formula & space group & method & mean linear thermal expansion coefficient at 300 K within the full quasi-harmonic approximation (r2SCAN) [×10⁻⁶ K⁻¹] & proportion of the positive part of the thermal expansion coefficient α at 300 K cancelled by phonons with Grüneisen parameter γ < 0, from the r2SCAN functional [%] \\
\hline
Pa2Re3Al9 & Cmcm & r2SCAN meta-GGA & 8.4 & 0.0 \\